Calculated properties

CdNi$_{2}$O$_{4}$ in No. 227; DFT (PBEsol); volume of the unit cell (Z = 8): 603.4 Å³